cesium lithium chromate (CsLiCrO₄) (P2₁/c) was studied in r2SCAN, where its highest phonon frequency equals 1009 cm-1, its highest longitudinal phonon frequency at gamma equals 1009 cm-1, its mean phonon frequency equals 371 cm-1, its Debye temperature of the mean phonon frequency equals 712 K, its widest phonon gap equals 403 cm-1 and its zero point energy equals 69.0 meV/atom.

AlGa₃Co₄ (P4/mmm) was studied in r2SCAN, where its highest phonon frequency equals 384 cm-1, its mean phonon frequency equals 217 cm-1, its Debye temperature of the mean phonon frequency equals 416 K, its widest phonon gap equals 0 cm-1, its zero point energy equals 40.3 meV/atom and its isochoric specific heat at 298 K equals 0.384 J/(g K).

Within r2SCAN, zinc hexafluorozirconate (ZnZrF₆) (R3̄) is found to have a highest phonon frequency of 648 cm-1, a mean phonon frequency of 264 cm-1, a Debye temperature of the mean phonon frequency of 506 K, a widest phonon gap of 130 cm-1, a zero point energy of 49.0 meV/atom and an isochoric specific heat at 298 K of 0.627 J/(g K).

Within r2SCAN+rVV10, Ba2Ti3S8 (C2/m) is found to have a highest phonon frequency of 407 cm-1 and a highest longitudinal phonon frequency at gamma of 407 cm-1.